HI$_3$ (P2$_1$/m) was studied in PET-MAD-S 1.6+D3(BJ) (machine-learned potential), where its unit cell volume equals 290.4 Å³ and its number of atoms in the cell equals 8.
WNbMo$_2$ intermetallic (P2/m) was studied in SevenNet-l3i5 (machine-learned potential), where its unit cell volume equals 66.01 Å³, its number of formula units Z equals 1 and its volume per atom equals 16.50 Å³.
Within r²SCAN, Ag$_2$GeTe$_2$S (Cmc2$_1$) is found to have a unit cell volume (Z = 4) of 671.0 Å³.
potassium lithium vanadium oxide (KLi$_2$VO$_4$) (I$\bar{4}$2m) was studied in r²SCAN, where its unit cell volume equals 199.0 Å³ and its number of formula units Z equals 2.